Computed values

crystal; symmetry; theory; result
InAl2AsSb2; P3m1; PBE; cell volume V (Z = 1) 179.6 Å³
Ac2LiNaTe4; P2/m; r2SCAN+rVV10; "unit cell volume 280.1 Å³; number of formula units Z 1"
AlYZn4; P6/mmm; HISS; "cell volume V 106.2 Å³; number of formula units Z 1; volume per atom 17.70 Å³"
Hg6Mg2S5Se3; P3m1; MACE-MPA-0+D3(BJ) (machine-learned potential); "unit-cell volume 422.6 Å³; number of formula units Z 1; volume per atom 26.41 Å³"
Co2CuNb2; P4/mbm; HSE06; "unit cell volume 137.7 Å³; number of atoms in the cell 10"
CsCl-type MgRh; -; MACE-MPA-0 (machine-learned potential); "volume of the conventional unit cell 30.79 Å³; number of atoms in the cell 2"
Cr4CuO12; C2; r2SCAN+U; "cell volume V 466.5 Å³; number of formula units Z 2"
C2GeSi; P-4m2; r2SCAN+rVV10; unit cell volume (4 atoms) 44.20 Å³
As3Ga2PSiZn; Cm; MACE-MPA-0 (machine-learned potential); volume of the unit cell (Z = 2) 355.8 Å³
FeNaO6Pd2; C2/m; r2SCAN+U; "cell volume 496.8 Å³; number of atoms in the cell 40; volume per atom 12.42 Å³"
α-cristobalite SiO2; P41212; WC; unit cell volume (Z = 4) 178.9 Å³
MgSe4Zn3; P-43m; r2SCAN; "cell volume V 188.0 Å³; number of atoms in the cell 8"
Cu5SbY; P4/mmm; PBEsol; cell volume V (Z = 1) 117.0 Å³
TlZr5; P-62m; PBEsol; volume of the unit cell (6 atoms) 133.6 Å³
Hf3O18Y4Zr3; Cm; r2SCAN; "conventional cell volume 787.2 Å³; number of formula units Z 2; volume per atom 14.06 Å³"
Ag2GeHgS2Te2; Fmm2; HSE06; "unit-cell volume 892.2 Å³; number of formula units Z 4"